Compound & Space group & Method & Remark & Result \\
\hline
Ca3Mg6BiSb2As3 & P31m & HSE06 & - & unit cell volume (Z = 1) 391.2 Å³ \\
hexagonal PtTi$_2$Se$_2$Te$_4$ & #187 & rev-vdW-DF2 & - & unit cell volume (9 atoms) 233.7 Å³; volume per atom 25.97 Å³ \\
tetragonal Y$_4$HfC$_5$ & #87 & GAM & - & unit cell volume (20 atoms) 312.0 Å³ \\
rhombohedral Pt$_3$PdSe$_8$ & #166 & rev-vdW-DF2 & - & conventional cell volume (hexagonal axes) 823.1 Å³; number of atoms in the cell 36; volume per atom 22.86 Å³ \\
HfPdSi2 & Pmma & SevenNet-l3i5 (machine-learned potential) & - & unit cell volume (Z = 2) 132.4 Å³; volume per atom 16.55 Å³ \\
orthorhombic LaYNiO$_4$ & #36 & r2SCAN+U & - & volume of the unit cell 363.7 Å³; number of atoms in the cell 28 \\
monoclinic V$_2$PtNi$_8$ & #12 & PBEsol & - & volume of the conventional unit cell (22 atoms) 244.9 Å³ \\
monoclinic Ge$_8$S$_3$Se$_2$Te$_3$ & #12 & r2SCAN & - & unit cell volume 757.5 Å³; number of atoms in the cell 32 \\
Rb2Sb2STe3 & P1 & PET-MAD-S 1.6 (machine-learned potential) & - & conventional cell volume 327.7 Å³; number of formula units Z 1; volume per atom 40.96 Å³ \\
monoclinic CSi$_3$ & #8 & r2SCAN & - & cell volume V 241.4 Å³; number of formula units Z 4 \\
Cd4ZnS4Se & R3m & PBEsol & - & conventional cell volume (hexagonal axes, 30 atoms) 729.3 Å³ \\
MnInSi & Pmmm & r2SCAN & - & unit-cell volume 110.1 Å³; number of atoms in the cell 6 \\
monoclinic K$_2$GaAlO$_4$ & #10 & HISS+SOC & - & unit cell volume 91.37 Å³; number of formula units Z 1; volume per atom 11.42 Å³ \\
trigonal ZrTi$_3$Ni$_{12}$ & #164 & r2SCAN & - & unit cell volume 188.0 Å³; number of formula units Z 1; volume per atom 11.75 Å³ \\
V3HfCN3 & P4mm & PBEsol & - & conventional cell volume 75.72 Å³; number of formula units Z 1 \\
tetragonal Cr$_2$TiO$_6$ & #136 & PBE & - & conventional cell volume (Z = 2) 179.3 Å³ \\
orthorhombic VCo$_4$Ga$_3$ & #63 & SevenNet-0 (machine-learned potential) & - & unit-cell volume (Z = 4) 384.1 Å³ \\
TiSiO4 & P63mc & MACE-MPA-0+D3(BJ) (machine-learned potential) & - & unit cell volume 248.3 Å³; number of formula units Z 2 \\
tetragonal SrO & #136 & HSE06 & - & conventional cell volume 180.5 Å³; number of formula units Z 4 \\
fluorite-type TiH$_2$ & - & PBEsol & - & volume of the conventional unit cell (12 atoms) 83.76 Å³; volume per atom 6.980 Å³ \\
Mo5As4 & I4/m & PBEsol & - & unit cell volume (Z = 2) 297.4 Å³; volume per atom 16.52 Å³ \\
Fe & I4/mmm & PBEsol & - & unit cell volume 20.41 Å³; number of atoms in the cell 2 \\
trigonal Na$_2$LiRhH$_6$ & #164 & PBEsol & - & conventional cell volume 114.5 Å³; number of atoms in the cell 10 \\
rocksalt VO & #225 & PBE & not the ground state & cell volume 76.86 Å³; number of formula units Z 4; volume per atom 9.608 Å³ \\
cubic PaSi$_3$ & #221 & PBEsol & - & volume of the conventional unit cell 67.56 Å³; number of atoms in the cell 4 \\
monoclinic Ag$_2$BiPO$_6$ & #12 & PET-MAD-S 1.6 (machine-learned potential) & - & cell volume V 555.9 Å³; number of atoms in the cell 40 \\
geikielite (MgTiO3) & R-3 & PBEsol & - & cell volume (hexagonal axes) 306.0 Å³; number of formula units Z 6; volume per atom 10.20 Å³ \\
trigonal Ru$_3$P$_2$ & #164 & r2SCAN & - & unit cell volume 68.79 Å³; number of formula units Z 1 \\
trigonal Mg$_4$Zn$_3$NiO$_8$ & #156 & SevenNet-0 (machine-learned potential) & - & conventional cell volume 195.8 Å³; number of atoms in the cell 16 \\
monoclinic CsKAs$_2$F$_8$ & #5 & PBEsol+D3(BJ) & - & volume of the unit cell 424.0 Å³; number of formula units Z 2; volume per atom 17.67 Å³ \\
CrMoN2 & P63/mmc & PBE & doubtful & unit-cell volume 72.78 Å³; number of formula units Z 2 \\
BaTi4O9 & Pmmn & r2SCAN & - & unit cell volume 348.6 Å³; number of formula units Z 2; volume per atom 12.45 Å³ \\